Calculated properties

formula & space group & theory & refractive index along the b axis at 589 nm & n(589 nm) at 11° from the a axis & n at 589 nm along the indicatrix axis 15° from the crystallographic c axis \\
\hline
SnP2O6 & P21/c & r2SCAN+rVV10 shifted to the HSE06 gap & 1.75 & 1.75 & 1.76 \\